DFT results

LDA predicts that Ga3Al2As3P2 [Cm] has a unit cell volume (20 atoms) of 425.0 Å³.

PBEsol predicts that PdPtTe4 [Pca21] has a unit cell volume of 569.1 Å³, a number of atoms in the cell of 24 and a volume per atom of 23.71 Å³.

LDA gives LuAu2In [Fm-3m] a unit cell volume (Z = 4) of 306.4 Å³.

r2SCAN predicts that Mg2ScPd2 [C2/m] has a unit cell volume (10 atoms) of 176.1 Å³.

PET-OMat-S (machine-learned potential) predicts that Cs5Ag3 [P3m1] has a unit cell volume (Z = 1) of 548.3 Å³.

r2SCAN predicts that ZrVO4 [P2/c] has a unit cell volume (Z = 2) of 124.8 Å³.

PBEsol predicts that SnZrF6 [R-3] has a unit cell volume (hexagonal axes) of 511.5 Å³ and a number of atoms in the cell of 24.

r2SCAN predicts that SrRhGa4 [Cmcm] has a unit cell volume (24 atoms) of 464.2 Å³.

r2SCAN+rVV10 predicts that Cs3CaNp3S8 [R-3m] has a unit cell volume (hexagonal axes) of 1396 Å³ and a number of atoms in the cell of 45.

PBE predicts that Au4Pb2As3Sb [Cm] has a unit cell volume of 550.7 Å³ and a number of atoms in the cell of 20.

SevenNet-l3i5 (machine-learned potential) predicts that CaFeH3 [Pm-3m] has a unit cell volume of 43.74 Å³, a number of formula units Z of 1 and a volume per atom of 8.748 Å³.

r2SCAN+D3(BJ) gives CoPO4 [C2/m] a unit cell volume of 112.9 Å³ and a number of atoms in the cell of 12.